formula  space group  case  method  remark  result
orthorhombic Lu₂Mo₃O₁₂  -  substitutional Mg on the Lu site (Mg_Lu), in the growth that favours it most  r2SCAN with HSE06 band edges  -  formation energy with Fermi level in mid gap 0.87 eV
Rb2LaScS4  P2/m  -  mBEEF  doubtful  mean electron effective mass 0.90 electron masses
Hf₂TeS₆  C2/m, #12  holes in the valence band  HSE06+SOC  -  Seebeck coefficient at 900 K (doping 1e+18 per cm³) 722 μV/K; Seebeck coefficient at 900 K (doping 1e+19 per cm³) 524 μV/K; Seebeck coefficient at 900 K (doping 1e+20 per cm³) 326 μV/K; Seebeck coefficient at 900 K (doping 1e+21 per cm³) 129 μV/K
IrZn8  I4/mmm  -  r2SCAN  -  states at the Fermi level per eV per atom of its element (Ir 5d) 0.41; states at the Fermi level per eV per atom of its element (Zn 3d) 0.007
CaRh2Ga2  P4/nmm  -  r2SCAN  -  interband ε2 (0.5 eV) 84; interband ε2 (0.75 eV) 59; interband ε2 (1 eV) 36; interband ε2 (1.25 eV) 30; interband ε2 (1.5 eV) 26; interband ε2 (2 eV) 17
Ca₅Ga₂Sn  I4/mcm, #140  -  r2SCAN  -  shear modulus 21.1 GPa; Young's modulus 52.3 GPa; Poisson ratio 0.24; density 3.18 g/cm³; hydrostatic bulk modulus 33.5 GPa; universal anisotropy index 0.98
Ca2Ti2SnO8  C2/m  -  r2SCAN  doubtful  mean electron effective mass 2.23 electron masses
Sc3UCo6Ge2  P3m1  +3% biaxial strain in the (0001) plane, other dimensions held  HSE06  -  density of states within about 0.4 eV of the Fermi level 0.517 states/eV per atom; energy relative to the unstrained cell 22.60 meV/atom; mean in-plane stress, positive in tension 7.992 GPa
amorphous Si15Te50S35  -  -  r2SCAN+rVV10  a learned potential made the glass; the alloy has partly unmixed  density 4.11 g/cm³
La₂N₂S  C2/c, #15  -  r2SCAN+SOC  The undoped crystal's own electrons and holes change the coefficient by 10 μV/K or more up to 10¹⁹ per cm³ at 900 K, and the second set's often at heavier doping and lower temperature too. Those values hang on the gap, and on giving electrons and holes the same relaxation time. r2SCAN usually makes a gap too narrow. HSE06 gives these bands a gap of 1.26 eV  undoped conductivity over relaxation time (600 K) 0.0045 ×10¹⁸ per Ω m s; undoped conductivity over relaxation time (900 K) 0.13 ×10¹⁸ per Ω m s
LiPbNdIrO₆  P2₁, #4  -  r2SCAN  -  volume 14.0 Å³ per atom
MgAl₂S₄  Pnma, #62  S self-interstitial (Sᵢ)  HSE06  -  transition level above valence band (+2/+1) 1.09 eV; transition level below conduction band (+2/+1) 2.97 eV; transition level above valence band (+1/0) 1.09 eV; transition level below conduction band (+1/0) 2.97 eV; transition level above valence band (0/-2) 3.03 eV; transition level below conduction band (0/-2) 1.03 eV
Cs₂AgCrS₄  Fddd, #70  -  r2SCAN+rVV10  -  nearest neighbours (Cr–S) 2.15 Å; nearest neighbours (Ag–S) 2.49 Å; nearest neighbours (Cs–S) 3.44 Å
Ti₂RhPd  P4/mmm, #123  -  r2SCAN  -  volume 15.1 Å³ per atom
SrGe₃  I4/mmm, #139  -  r2SCAN  -  mean Bader charge (Sr) 1.36 e; mean Bader charge (Ge) -0.45 e
C₁₂H₉Cl₄NO  P1̄, #2  -  r2SCAN+rVV10  -  calculated band gap 3.67 eV